DFT results

Task: estimate the PET-OMat-S+D3(BJ) (machine-learned potential) result for a neutral sulfur vacancy (site 1 of 6) in HfZrPtS6 (space group P3m1) (36-atom cell, chemical potentials of the pure elements).
Answer: E_f 4.02 eV

Q: What does DFT (PBEsol) give for a neutral platinum vacancy (12-fold site) in Pt5TlAs (space group P4/mmm) (28-atom cell, chemical potentials of the pure elements)?
A: The E_f is 0.34 eV.

Task: estimate the PET-OMAD-S (machine-learned potential) result for a neutral Ti-on-Nb antisite (next to 1 Nb, 8 Ru, 1 Ta and 4 Ti) in TiTa2Nb3Ru6 (space group I4mm) (24-atom cell, from the pure elements).
Answer: E_f -1.19 eV

Task: estimate the r²SCAN+D3(BJ)-ATM result for a neutral chlorine vacancy in Y2GeCl2 (space group R-3m) (35-atom cell, chemical potentials of the pure elements).
Answer: E_f 4.71 eV

Q: What does mBEEF give for a neutral zirconium vacancy in Ra2ZrO4 (space group I4/mmm) (35-atom cell, chemical potentials of the pure elements) (remark: doubtful: it includes the strain energy of another functional's geometry)?
A: The E_f is 15.50 eV.

Task: estimate the r2SCAN meta-GGA result for a neutral W vacancy in W5N6 (space group P63/mcm) (site 4d at 1/3 2/3 0, W-rich).
Answer: E_f 0.74 eV

Q: What does r2SCAN meta-GGA give for a neutral nitrogen vacancy in α-triphosphorus pentanitride (space group C2/c) (Wyckoff 4a, (x, y, z) = (0, 0, 0), N-rich chemical potentials)?
A: The E_f is 2.58 eV.

Task: estimate the r2SCAN meta-GGA result for a neutral Ir vacancy in Ir3Si4 (space group Pnma) (site 4c at 0.18 0.25 0.0, Ir-rich).
Answer: E_f 3.16 eV